Calculated properties

crystal, symmetry, theory, remark, incompressibility [GPa], observed
rhombohedral SrCeO3, R3c, DFT (r2SCAN), -, 115, "SrCeO3 (GdFeO3-type perovskite, Pnma): bulk modulus 110 GPa (isothermal, from high-pressure compression)"
tetragonal Sr2AlO4, I4/mmm, DFT (r2SCAN), -, 126, -
tetragonal MnZn4Cd2, I4/mmm, hybrid DFT (HSE06), not the ground state, 53, -
hexagonal ScMg2Ga6, P6/mmm, DFT (r2SCAN), -, 70, -
cubic Ta3CoAl2C, Fd-3m, DFT (r2SCAN), -, 229, -
trigonal Cd4ZnS5, P3m1, r2SCAN+rVV10, -, 65, -
trigonal ZnGeS2, P3m1, DFT (r2SCAN), -, 54, -
trigonal Zn2In3, P-3m1, hybrid DFT (HSE06), -, 42, -